r2SCAN meta-GGA gives Ag1 Ba6 Pd1 in P-31c an energy above the hull (EAH) of 14 meV per atom, an E_coh per atom of 2.63 eV/atom, a DOS at the Fermi level of 0.71 per eV per atom, a Sommerfeld parameter γ from the bare DOS at EF of 13.44 mJ/(mol K²) and a mass density of 4.02 g/cc.
r2SCAN meta-GGA gives SrZnSn in P63/mmc an energy above the hull (EAH) of 19 meV per atom, an E_coh per atom of 2.78 eV/atom, a DOS at the Fermi level of 0.24 per eV per atom, a Sommerfeld parameter γ from the bare DOS at EF of 1.71 mJ/(mol K²), a mass density of 5.29 g/cc and an E_form (SOC) of -0.601 eV/atom.